DFT results

C₁₄H₁₈Cu₂N₂O₁₄ (P-1, No. 2) was studied in r2SCAN+rVV10, where its electron density of states mass equals 26 m_e, its effective density of conduction states at 300 K equals 3.4e+21 per cm³, its distance to the next conduction band of its spin equals 0.60 eV, its hole mass equals 39 m_e, its hole mass within layers equals 34 m_e and its hole density of states mass equals 16 m_e. Br₂ClFe (Imm2, No. 44) was studied in r2SCAN+U+rVV10, where its electron density of states mass equals 12 m_e, its effective density of conduction states at 300 K equals 1.1e+21 per cm³, its distance to the next conduction band of its spin equals 0.03 eV, its hole mass equals 2.6 m_e, its hole density of states mass equals 5.4 m_e and its effective density of valence states at 300 K equals 3.1e+20 per cm³.